Calculations on NaPbMoF6 (space group #163) with r2SCAN+U yield an avg. spin mag. moment per Mo (own + induced) of 3 μB. Calculations on CoV2O6·2H2O (space group Pnma) with r2SCAN+U yield an avg. spin mag. moment per Co (own + induced) of 3 μB.